Simulation summary

r2SCAN+SOC predicts that TiO7I2 [Cmc2_1, No. 36] has a spin splitting of the valence band of 0.00 meV, a magnitude of the conduction-band spin splitting of 0.00 meV and a SOC-induced spin-splitting parameter α (conduction band) of 0.06 eV Å.